First-principles data

When Al2Rh2Co2MnTi (space group P-4m2) is calculated with r2SCAN, the imaginary part of the dielectric constant due to interband transitions at 3 eV is 22 and the imaginary part of the dielectric constant due to interband transitions at 5 eV is 8.5. We ran r2SCAN on AgMoHf (space group P4/nmm) and found that its imaginary part of the dielectric constant due to interband transitions at 3 eV is 20 and its imaginary part of the dielectric constant due to interband transitions at 5 eV is 8.3. When RhCaAs2 (space group Cmcm) is calculated with r2SCAN, the imaginary part of the dielectric constant due to interband transitions at 0.5 eV is 68, the imaginary part of the dielectric constant due to interband transitions at 0.75 eV is 38, the imaginary part of the dielectric constant due to interband transitions at 1 eV is 25, the imaginary part of the dielectric constant due to interband transitions at 1.25 eV is 15, the imaginary part of the dielectric constant due to interband transitions at 1.5 eV is 13 and the imaginary part of the dielectric constant due to interband transitions at 2 eV is 12. We ran r2SCAN on In4Au3Pd4 (space group Immm) and found that its imaginary part of the dielectric constant due to interband transitions at 3 eV is 8.6 and its imaginary part of the dielectric constant due to interband transitions at 5 eV is 5.9. When Y5IrCu4 (space group P4/mmm) is calculated with r2SCAN, the imaginary part of the dielectric constant due to interband transitions at 0.5 eV is 82, the imaginary part of the dielectric constant due to interband transitions at 0.75 eV is 42, the imaginary part of the dielectric constant due to interband transitions at 1 eV is 21, the imaginary part of the dielectric constant due to interband transitions at 1.25 eV is 12, the imaginary part of the dielectric constant due to interband transitions at 1.5 eV is 8.3 and the imaginary part of the dielectric constant due to interband transitions at 2 eV is 7.2. When Sn3Ga4InBa2 (space group P-4m2) is calculated with r2SCAN, the imaginary part of the dielectric constant due to interband transitions at 0.5 eV is 62, the imaginary part of the dielectric constant due to interband transitions at 0.75 eV is 39, the imaginary part of the dielectric constant due to interband transitions at 1 eV is 25, the imaginary part of the dielectric constant due to interband transitions at 1.25 eV is 19, the imaginary part of the dielectric constant due to interband transitions at 1.5 eV is 20 and the imaginary part of the dielectric constant due to interband transitions at 2 eV is 28. We ran r2SCAN on AgNi4La2P3 (space group P-4m2) and found that its imaginary part of the dielectric constant due to interband transitions at 0.5 eV is 55, its imaginary part of the dielectric constant due to interband transitions at 0.75 eV is 25, its imaginary part of the dielectric constant due to interband transitions at 1 eV is 19, its imaginary part of the dielectric constant due to interband transitions at 1.25 eV is 20, its imaginary part of the dielectric constant due to interband transitions at 1.5 eV is 19 and its imaginary part of the dielectric constant due to interband transitions at 2 eV is 16. We ran r2SCAN on Bi2Ir2Zr5 (space group Cmce) and found that its imaginary part of the dielectric constant due to interband transitions at 3 eV is 18 and its imaginary part of the dielectric constant due to interband transitions at 5 eV is 12. When Al3AuPtNiZr3 (space group P-6) is calculated with r2SCAN, the imaginary part of the dielectric constant due to interband transitions at 0.5 eV is 51, the imaginary part of the dielectric constant due to interband transitions at 0.75 eV is 42, the imaginary part of the dielectric constant due to interband transitions at 1 eV is 43, the imaginary part of the dielectric constant due to interband transitions at 1.25 eV is 39, the imaginary part of the dielectric constant due to interband transitions at 1.5 eV is 30 and the imaginary part of the dielectric constant due to interband transitions at 2 eV is 24. We ran r2SCAN on Zn3CuMg2 (space group P63/mmc) and found that its imaginary part of the dielectric constant due to interband transitions at 0.5 eV is 31, its imaginary part of the dielectric constant due to interband transitions at 0.75 eV is 36, its imaginary part of the dielectric constant due to interband transitions at 1 eV is 53, its imaginary part of the dielectric constant due to interband transitions at 1.25 eV is 66, its imaginary part of the dielectric constant due to interband transitions at 1.5 eV is 48 and its imaginary part of the dielectric constant due to interband transitions at 2 eV is 25. We ran r2SCAN on La2Pd3Si (space group Fmmm) and found that its imaginary part of the dielectric constant due to interband transitions at 3 eV is 11 and its imaginary part of the dielectric constant due to interband transitions at 5 eV is 6.6. When Co4YGe6 (space group I-42m) is calculated with r2SCAN, the imaginary part of the dielectric constant due to interband transitions at 3 eV is 19 and the imaginary part of the dielectric constant due to interband transitions at 5 eV is 14. We ran r2SCAN on MgZrPd4Zn2 (space group P4/mmm) and found that its imaginary part of the dielectric constant due to interband transitions at 0.5 eV is 52, its imaginary part of the dielectric constant due to interband transitions at 0.75 eV is 32, its imaginary part of the dielectric constant due to interband transitions at 1 eV is 20, its imaginary part of the dielectric constant due to interband transitions at 1.25 eV is 17, its imaginary part of the dielectric constant due to interband transitions at 1.5 eV is 14 and its imaginary part of the dielectric constant due to interband transitions at 2 eV is 12. When Au2Ag2Ge (space group C2/m) is calculated with r2SCAN, the imaginary part of the dielectric constant due to interband transitions at 0.5 eV is 94, the imaginary part of the dielectric constant due to interband transitions at 0.75 eV is 61, the imaginary part of the dielectric constant due to interband transitions at 1 eV is 46, the imaginary part of the dielectric constant due to interband transitions at 1.25 eV is 42, the imaginary part of the dielectric constant due to interband transitions at 1.5 eV is 30 and the imaginary part of the dielectric constant due to interband transitions at 2 eV is 22. When InIrMg (space group P42/mmc) is calculated with r2SCAN, the imaginary part of the dielectric constant due to interband transitions at 3 eV is 4.7 and the imaginary part of the dielectric constant due to interband transitions at 5 eV is 7.2. When Cu3PtSr2Sb4 (space group P-4m2) is calculated with r2SCAN, the imaginary part of the dielectric constant due to interband transitions at 3 eV is 11 and the imaginary part of the dielectric constant due to interband transitions at 5 eV is 7.7.